{"compound": "CeIrAl4Si2", "space_group": "P4/mmm", "method": "r²SCAN", "cell volume [Å³]": 143.8, "number of formula units Z": 1}
{"compound": "SrHfO3", "space_group": "Pnma", "method": "optB86b-vdW", "cell volume (20 atoms) [Å³]": 273.6}
{"compound": "ZrPt2Cu", "space_group": "I4/mmm", "method": "EAM (force field)", "remark": "doubtful: it relaxed to a cell whose proportions differ from the given one's by over 8%", "cell volume (Z = 2) [Å³]": 126.4, "volume per atom [Å³]": 15.80}
{"compound": "Hf2NbSe6", "space_group": "R-3", "method": "rev-vdW-DF2", "cell volume (hexagonal axes, Z = 3) [Å³]": 643.0}
{"compound": "KPbF5", "space_group": "C2/c", "method": "r²SCAN", "cell volume (28 atoms) [Å³]": 574.8}
{"compound": "Sr2HfNbO6", "space_group": "P4/mmm", "method": "LDA", "cell volume (Z = 1) [Å³]": 131.0, "volume per atom [Å³]": 13.10}
{"compound": "Hg2STe", "space_group": "P3m1", "method": "Stillinger-Weber (force field)", "cell volume (4 atoms) [Å³]": 116.0}
{"compound": "V2WMn2", "space_group": "R-3m", "method": "r2SCAN+rVV10", "remark": "doubtful: a missing or small moment may come from starting with too little spin, or none", "cell volume (hexagonal axes, Z = 3) [Å³]": 187.1}
{"compound": "ScPd", "space_group": "Pm-3m", "method": "r²SCAN", "cell volume [Å³]": 35.74, "number of formula units Z": 1, "volume per atom [Å³]": 17.87}
{"compound": "CsBaBi", "space_group": "F-43m", "method": "GGA-PBE", "cell volume (12 atoms) [Å³]": 672.0, "volume per atom [Å³]": 56.00}
{"compound": "2H delafossite silver indium oxide", "method": "r2SCAN+rVV10", "cell volume [Å³]": 116.6, "number of formula units Z": 2}
{"compound": "InTiN2", "space_group": "P3", "method": "r²SCAN", "cell volume [Å³]": 932.4, "number of atoms in the cell": 72}